Simulation summary

We ran DFT (r2SCAN) on a neutral N vacancy (VN) in orthorhombic Ca4N2S (space group #63) (μ_N at the N-rich limit) and found that its E_form is 2.8 eV. When a neutral Rb vacancy (VRb) in cubic Cs2RbGaF6 (space group #225) (40-atom supercell, referenced to the pure elements) is calculated with BEEF-vdW (remark: doubtful: it includes the strain energy of another functional's geometry), the E_form is 5.9 eV. We ran DFT-LDA on a neutral Si vacancy (VSi) in tetragonal Zr2Cu2GeSiSb2 (space group #115) (32-atom supercell, referenced to the pure elements) (remark: doubtful: it includes the strain energy of another functional's geometry) and found that its E_form is 1.8 eV. We ran DFT (r2SCAN) on a neutral Fe vacancy (VFe) in trigonal Mn2FeRh3 (space group #164) (μ_Fe at the Fe-rich limit) and found that its E_form is 3.1 eV. When neutral interstitial Cu (Cu_{i}) in monoclinic Na4MgSi2Se6 (space group #5) (26-atom supercell, referenced to the pure elements) is calculated with TPSS (remark: doubtful: it includes the strain energy of another functional's geometry), the E_form is 2.6 eV. We ran DFT-LDA on a neutral Hf self-interstitial (Hf_{i}) in hexagonal Hf3B2Bi (space group #194) (36-atom supercell, referenced to the pure elements) (remark: doubtful: it includes the strain energy of another functional's geometry) and found that its E_form is 4.3 eV. When a neutral Cd vacancy (VCd) in orthorhombic HgCd3O4 (space group #31) (μ_Cd at the Cd-rich limit) is calculated with DFT (r2SCAN), the E_form is 5.1 eV. When a neutral Ni vacancy in Co6PtNi2Al3 (space group C2/m) (24-atom cell, from the pure elements) is calculated with DFT (r2SCAN) (remark: doubtful), the E_form is 1.2 eV. When a neutral Cu vacancy (VCu) (site 2 of 2) in monoclinic Cu6Zn6In (space group #12) (26-atom supercell, referenced to the pure elements) is calculated with DFT (r2SCAN), the E_form is 0.9 eV. We ran TM on neutral S on the Sn site (SSn) in tetragonal PbSn4S5 (space group #79) (30-atom supercell, referenced to the pure elements) (remark: doubtful: it includes the strain energy of another functional's geometry) and found that its E_form is 0.8 eV. When a neutral Pt vacancy (VPt) in trigonal Hf3PtSe8 (space group #164) (48-atom supercell, referenced to the pure elements) is calculated with rVV10, the E_form is 3.6 eV. We ran DFT (r2SCAN) on a neutral N vacancy in Ta4N5 (space group I4/m) (site 8h at 0.19 0.59 0, N-rich) and found that its E_form is 2.7 eV. When a neutral O vacancy (VO) in double perovskite barium magnesium tungstate (μ_O at the O-rich limit) is calculated with DFT (r2SCAN), the E_form is 6.6 eV. When a neutral Si vacancy (VSi) in tetragonal Mg2LaSi2 (space group #123) (40-atom supercell, referenced to the pure elements) is calculated with DFT (r2SCAN), the E_form is 1.4 eV. When a neutral Se vacancy (VSe) (site 8 of 8) in trigonal Pt5SSe8Te (space group #156) (45-atom supercell, referenced to the pure elements) is calculated with rev-vdW-DF2 (remark: doubtful: it includes the strain energy of another functional's geometry), the E_form is 1.6 eV. We ran r2SCAN+rVV10 on a neutral Al vacancy (VAl) (13-fold site) in tetragonal TiNi2Al5 (space group #139) (32-atom supercell, referenced to the pure elements) and found that its E_form is 2.7 eV.